Calculated properties

- C2H [No. 166]: a calculation of effective masses (r²SCAN on HSE06+D3's structure, without spin-orbit coupling) mean hole mass 0.73 mₑ, density-of-states mass of the electrons 0.57 mₑ, electron mass in the lightest direction 0.16 mₑ, electron mass in the heaviest direction 1.11 mₑ, electrons' distance to the next band at their edge 4.20 eV, density-of-states mass of the holes 3.31 mₑ
- Bi3SBr3 [No. 12]: r²SCAN+rVV10, averaged at 300 K mean hole mass 0.82 mₑ
- ZnWO2Cl4 [No. 119]: r²SCAN+D4, averaged at 300 K mean hole mass 3.14 mₑ
- Ag3AuSe2 [No. 67]: a calculation of effective masses (r²SCAN on HSE06's structure, without spin-orbit coupling) mean hole mass 0.43 mₑ, density-of-states mass of the electrons 0.30 mₑ, electron mass in the lightest direction 0.15 mₑ, electron mass in the heaviest direction 1.28 mₑ, electrons' distance to the next band at their edge 0.67 eV, density-of-states mass of the holes 0.54 mₑ
- RbBiF4 [P4/mmm]: r²SCAN, averaged at 300 K mean hole mass 4.84 mₑ
- Tl2SrSe2 [R-3m]: r²SCAN+rVV10, averaged at 300 K mean hole mass 0.37 mₑ
- K3CuAu2Bi2 [No. 12]: r²SCAN+rVV10, averaged at 300 K mean hole mass 0.51 mₑ
- Ba4SnS5 [No. 139]: a calculation of effective masses (r²SCAN on HSE06's structure, without spin-orbit coupling) mean hole mass 0.30 mₑ, density-of-states mass of the electrons 0.94 mₑ, electron mass in the lightest direction 0.17 mₑ, electrons' distance to the next band at their edge 0.94 eV, density-of-states mass of the holes 1.02 mₑ, hole mass in the lightest direction 0.20 mₑ
- alpha-SnSe [Pnma]: r²SCAN, averaged at 300 K mean hole mass 0.23 mₑ; vs observed: hole mass 0.15 m_e (orthorhombic, distorted NaCl)
- ordered SbSBr0.5Cl0.5 [No. 26]: a calculation of effective masses (r²SCAN on HSE06+D3's structure, without spin-orbit coupling) mean hole mass 0.74 mₑ, density-of-states mass of the electrons 1.79 mₑ, electron mass in the lightest direction in r2SCAN 0.28 mₑ, electron mass in the heaviest direction 1.98 mₑ, electrons' distance to the next band at their edge 0.41 eV, density-of-states mass of the holes 1.13 mₑ
- Li2HgO2 [No. 139]: r²SCAN+rVV10, averaged at 300 K mean hole mass 1.93 mₑ
- Tl2PbSe2 [No. 166]: r²SCAN+rVV10, averaged at 300 K mean hole mass 0.14 mₑ